{"formula": "cubic calcium difluoride", "case": "F self-interstitial (F_i)", "xc": "r2SCAN with HSE06 band edges", "zero phonon line (electron capture at charge 0) [eV]": 7.41, "relaxation energy (electron capture at charge 0) [eV]": 2.17, "mean phonon energy (electron capture at charge 0) [meV]": 46, "lower bound on the Huang Rhys factor (electron capture at charge 0)": 47.4, "emission peak if radiative (electron capture at charge 0) [eV]": 5.23}
{"formula": "wurtzite cadmium(II) selenide", "sg": "P6_3mc, No. 186", "case": "F atom occupying a Se lattice site (F_Se)", "xc": "r2SCAN+rVV10 with HSE06 band edges", "transition level above valence band (+1/0) [eV]": 1.57, "transition level below conduction band (+1/0) [eV]": 0.02}
{"formula": "Cs2SiTeSeS", "sg": "C2/m, No. 12", "xc": "HSE", "computed least direct gap [eV]": 3.14, "computed band gap with spin-orbit coupling [eV]": 2.93, "computed least direct gap with spin-orbit coupling [eV]": 3.05}
{"formula": "Sc5Mg2", "sg": "I4/mmm, No. 139", "xc": "r²SCAN", "magnetisation [T]": 0.12, "spin polarisation at Fermi level [%]": 15}
{"formula": "Mg2CdZn2Te5", "sg": "I-4m2", "case": "interstitial H", "xc": "r2SCAN+rVV10 with HSE06 band edges", "transition level above valence band (+1/-1) [eV]": 1.04, "transition level below conduction band (+1/-1) [eV]": 1.28}
{"formula": "BaCaMgAsP", "sg": "Cmc2_1, No. 36", "case": "Tb atom occupying a Ca lattice site (Tb_Ca), in the growth environment that most promotes this defect", "xc": "r2SCAN+rVV10 with HSE06 band edges", "remark": "further charges may be stable", "formation energy with Fermi level at valence band top (charge +1) [eV]": -0.60, "formation energy with Fermi level at valence band top (charge 0) [eV]": 0.69}
{"formula": "TiVAl4B12", "sg": "P6mm, No. 183", "xc": "r²SCAN", "computed band gap [eV]": 0.0}
{"formula": "Sr2Ir3O8", "sg": "C2/m, No. 12", "xc": "r²SCAN", "elastic constant (C11) [GPa]": 156, "elastic constant (C12) [GPa]": 76.3, "elastic constant (C13) [GPa]": 93.5, "elastic constant (C22) [GPa]": 253, "elastic constant (C23) [GPa]": 120, "elastic constant (C33) [GPa]": 223}
{"formula": "LaRhNiSnSb", "sg": "P4/nmm, No. 129", "case": "(100) in-plane biaxial strain of -1%", "xc": "BEEF-vdW", "volume [Å³ per atom]": 21}
{"formula": "C7H11NO5", "sg": "P-1, No. 2", "xc": "r2SCAN+rVV10", "bulk modulus [GPa]": 19}
{"formula": "RbLiLa2S4", "sg": "Cmcm, No. 63", "xc": "r2SCAN+rVV10", "field gradient Vzz (Rb) [×10²¹ V/m²]": -1.47, "field gradient's asymmetry (Rb)": 0.65, "quadrupole coupling size (Rb) [MHz]": 4.73, "highest NQR line (Rb) [MHz]": 2.53, "field gradient Vzz (Li) [×10²¹ V/m²]": -0.058, "field gradient's asymmetry (Li)": 0.10}
{"formula": "Y2Th", "sg": "R-3m", "xc": "r²SCAN", "permittivity at 633 nm (ε1)": -4.3, "permittivity at 633 nm (ε2)": 30}
{"formula": "BaInGa2Ge", "sg": "Imm2, No. 44", "xc": "r²SCAN", "elastic constant (C44) [GPa]": 28.6, "elastic constant (C55) [GPa]": 41.4, "elastic constant (C66) [GPa]": 28.4}
{"formula": "ordered RuGa0.2Al0.8", "sg": "P4/mmm, No. 123", "xc": "r²SCAN", "interband ε2 (0.5 eV)": 18, "interband ε2 (0.75 eV)": 5.5, "interband ε2 (1 eV)": 2.8, "interband ε2 (1.25 eV)": 1.8, "interband ε2 (1.5 eV)": 1.2, "interband ε2 (2 eV)": 2.3}
{"formula": "BiZrGe2O8", "sg": "I-4m2, No. 119", "xc": "r²SCAN", "bulk modulus [GPa]": 176}
{"formula": "MnFe5Rh6", "sg": "Cmmm, No. 65", "xc": "r²SCAN", "resistivity times mean free path along worst axis [×10⁻¹⁶ Ω m²]": 17.1, "spin polarisation of current [%]": 67}